| Compound | Symmetry | Case | Theory | Result | measured |
|---|---|---|---|---|---|
| lithium cobalt chloride Li2CoCl4 | P2/m | - | r²SCAN+U | shear modulus 17.5 GPa; Young's modulus 43.4 GPa; Poisson ratio 0.24; density 2.67 g/cm³; hydrostatic bulk modulus 27.4 GPa; universal anisotropy index 0.32 | - |
| titanium ruthenium phosphide TiRuP | Pnma | - | DFT (r2SCAN) | shear modulus 110 GPa; Young's modulus 285 GPa; Poisson ratio 0.30; density 7.28 g/cm³; hydrostatic bulk modulus 231 GPa; universal anisotropy index 0.11 | - |
| Nb4KO5F | P4/mmm | - | DFT (r2SCAN) | shear modulus 97 GPa; Young's modulus 241 GPa | - |
| Ti2CoPd | P4/mmm | - | DFT (r2SCAN) | shear modulus 51.2 GPa; Young's modulus 139 GPa; Poisson ratio 0.35; density 7.44 g/cm³; hydrostatic bulk modulus 159 GPa; universal anisotropy index 0.54 | - |
| potassium silver zirconium selenide K2Ag2ZrSe4 | C222 | - | r²SCAN+rVV10 | shear modulus 10.0 GPa; Young's modulus 26.6 GPa; Poisson ratio 0.33; density 4.57 g/cm³; hydrostatic bulk modulus 26.5 GPa; universal anisotropy index 2.6 | - |
| potassium magnesium arsenide KMgAs | P4/nmm | - | r²SCAN+rVV10 | shear modulus 20 GPa; Young's modulus 51 GPa | - |
| bismuth indium sulfide Bi3InS6 | P2_1/m | spin polarisation off | r²SCAN+rVV10 | shear modulus 15.7 GPa; Young's modulus 41.8 GPa | - |
| praseodymium manganese cobalt germanide Pr2Mn3CoGe4 | P-4m2 | - | DFT (PBEsol) | shear modulus 68 GPa; Young's modulus 171 GPa | - |
| Ge19P4Br4 | P-43n | - | DFT (r2SCAN) | shear modulus 58.3 GPa; Young's modulus 139 GPa; Poisson ratio 0.19; density 5.30 g/cm³; hydrostatic bulk modulus 75.9 GPa; universal anisotropy index 0.02 | - |
| intermetallic Ba2Pd3Au | R-3m | - | DFT (r2SCAN) | shear modulus 25.1 GPa; Young's modulus 68.0 GPa; Poisson ratio 0.36; density 9.84 g/cm³; hydrostatic bulk modulus 78.0 GPa; universal anisotropy index 0.46 | - |
| TiP2 | Pnma | - | DFT (r2SCAN) | shear modulus 95.5 GPa; Young's modulus 232 GPa; Poisson ratio 0.22; density 4.28 g/cm³; hydrostatic bulk modulus 136 GPa; universal anisotropy index 0.27 | TiP2 (phase not stated): density 4.272 g/cm³ (X-ray) |
| Sc6GeAs2Se3 | C2/m | - | DFT (r2SCAN) | shear modulus 58.2 GPa; Young's modulus 143 GPa; Poisson ratio 0.22; density 4.89 g/cm³; hydrostatic bulk modulus 86.2 GPa; universal anisotropy index 0.37 | - |
| lanthanum palladium aluminum silicide La3PdAl3Si2 | P-62m | - | DFT (r2SCAN) | shear modulus 34.6 GPa; Young's modulus 90.3 GPa; Poisson ratio 0.30; density 5.46 g/cm³; hydrostatic bulk modulus 75.3 GPa; universal anisotropy index 3.3 | - |
| Sr3MoN4 | Pbca | - | DFT (r2SCAN) | shear modulus 32.1 GPa; Young's modulus 83.3 GPa; Poisson ratio 0.30; density 4.67 g/cm³; hydrostatic bulk modulus 66.9 GPa; universal anisotropy index 0.41 | - |
| intermetallic La2Zn4InAl3 | P-4m2 | - | DFT (r2SCAN) | shear modulus 46.6 GPa; Young's modulus 116 GPa; Poisson ratio 0.24; density 5.93 g/cm³; hydrostatic bulk modulus 74.8 GPa; universal anisotropy index 0.45 | - |
| copper magnesium indium selenide CuMg2InSe4 | I-4 | - | DFT (r2SCAN) | shear modulus 20 GPa; Young's modulus 53 GPa | - |
| intermetallic BaPdZn2Ga | Imm2 | - | DFT (r2SCAN) | shear modulus 15.4 GPa; Young's modulus 42.0 GPa; Poisson ratio 0.36; density 6.79 g/cm³; hydrostatic bulk modulus 49.9 GPa; universal anisotropy index 1.2 | - |
| Zr4PTe4 | C2/m | - | r²SCAN+rVV10 | shear modulus 43.0 GPa; Young's modulus 105 GPa; Poisson ratio 0.22; density 6.58 g/cm³; hydrostatic bulk modulus 61.0 GPa; universal anisotropy index 0.56 | - |
| PbWO6Se | P-1 | - | DFT (r2SCAN) | shear modulus 27.8 GPa; Young's modulus 71.7 GPa; Poisson ratio 0.29; density 7.06 g/cm³; hydrostatic bulk modulus 48.4 GPa; universal anisotropy index 2.3 | - |
| intermetallic Rh3Ir2Zn | P4/mmm | - | DFT (r2SCAN) | shear modulus 144 GPa; Young's modulus 365 GPa; Poisson ratio 0.27; density 15.2 g/cm³; hydrostatic bulk modulus 265 GPa; universal anisotropy index 0.31 | - |
| Mo4Al6La10Sr2Ba3O35 | Immm | - | DFT (r2SCAN) | shear modulus 88 GPa; Young's modulus 225 GPa | - |
| intermetallic Pd8InBi2 | Immm | - | DFT (r2SCAN) | shear modulus 38 GPa; Young's modulus 103 GPa | - |
| NdEr3S6 | P21/m | - | DFT (r2SCAN) | shear modulus 38.4 GPa; Young's modulus 99.4 GPa; Poisson ratio 0.29; density 6.01 g/cm³; hydrostatic bulk modulus 79.4 GPa; universal anisotropy index 0.24 | - |
| Sc4CP2 | Pbam | - | DFT (r2SCAN) | shear modulus 66.7 GPa; Young's modulus 165 GPa; Poisson ratio 0.24; density 3.36 g/cm³; hydrostatic bulk modulus 106 GPa; universal anisotropy index 0.03 | - |